Simulation summary

cubic perovskite CsHgF3 (Pm-3m), -3.6% biaxial strain in the (111) plane, other dimensions held | LDA (VWN) | me* 0.32 m0
CaC8O4F4·4H2O (P21/m) | r2SCAN+rVV10 | average atomic basin volume of calcium from Bader analysis 11.4 Å³ | average atomic basin volume of hydrogen from Bader analysis 1.8 Å³ | average atomic basin volume of carbon from Bader analysis 7.3 Å³ | average atomic basin volume of oxygen from Bader analysis 15.1 Å³ | average atomic basin volume of fluorine from Bader analysis 15.2 Å³
Na2Sr3NpS6 (C2/m, monoclinic) | HSE06 hybrid DFT | theoretical band gap Eg 2.89 eV
Sc3Sn (Pmmn, orthorhombic) | r2SCAN meta-GGA | number of electrons outside the atoms per formula unit 0.02
La6RuGe2 (P-62m, hexagonal) | r2SCAN meta-GGA | maximum ρλ over the transport axes 34.1 ×10⁻¹⁶ Ω m²
Ca8Pt2Au3 (Cmmm, orthorhombic) | r2SCAN meta-GGA | real dielectric function ε1(633 nm) -11 | imaginary part of the dielectric function at 633 nm 9.9
Nb2C (P-3m1, trigonal) | r2SCAN meta-GGA (remark: without LO-TO splitting) | highest optical phonon frequency at Γ 614 cm^-1
Ti2TaC2(11-1) surface (C2/c, monoclinic) | r2SCAN meta-GGA | work function 3.61 eV
HfTa3C2 (P-3m1, trigonal) | r2SCAN meta-GGA | bandgap calculated with spin–orbit coupling (SOC) 0.00 eV
Ti4C3 (Cmmm, orthorhombic) | r2SCAN meta-GGA | theoretical density 4.690 g/cm^3 | mean distance to the closest neighbouring atom 2.116 Å | lattice parameter a 6.119 Å | length of lattice vector b 8.601 Å | unit cell dimension c 3.061 Å | mean radius of the first coordination shell around the titanium site 2.142 Å
BaRhZnIn (R3m, rhombohedral) | r2SCAN meta-GGA | Drude plasma frequency 3.64 eV | Fermi velocity vF (rms) 3.88 ×10⁵ m/s | resistivity–mean free path product (ρλ) 17.5 ×10⁻¹⁶ Ω m² | minimum plasma frequency 2.15 eV | max. plasma freq. 4.20 eV | resistivity × MFP along the best axis 14.9 ×10⁻¹⁶ Ω m²
CdPb2As2 (R-3m, rhombohedral), lattice fixed to that of CdSn2As2 | rev-vdW-DF2 | near-Fermi-level density of states (DOS, window half-width ≈ 0.2 eV) 0.268 states/eV per atom
CaAu3Ge (P4/nmm, tetragonal) | r2SCAN meta-GGA | C11 94.3 GPa | C12 68.8 GPa | C13 88.5 GPa | C33 148 GPa | C44 23.0 GPa | C66 35.9 GPa
V6O5F19 (Cm, monoclinic) | r2SCAN+U+rVV10 shifted to the HSE06 gap | refractive index n (λ → ∞) 1.84 | high-frequency relative permittivity 3.40 | RI at 589 nm 1.89 | long-wavelength birefringence 0.085 | 589 nm birefringence 0.094 | constringence 27
Mg4CdS5 (I-4m2, tetragonal) | r2SCAN+SOC | valence-band spin splitting 0.00 meV | energy separation of the spin-split conduction bands 0.00 meV
In2SnSiP4 (Fmm2) | r2SCAN meta-GGA | In 5s projected DOS at the Fermi level (states/eV per In atom) 0.035 | In 5p projected DOS at the Fermi level (states/eV per In atom) 0.020 | Sn 5s projected DOS at the Fermi level (states/eV per Sn atom) 0.064 | Sn 5p projected DOS at the Fermi level (states/eV per Sn atom) 0.059 | Si 3p projected DOS at the Fermi level (states/eV per Si atom) 0.019 | P 3p projected DOS at the Fermi level (states/eV per P atom) 0.043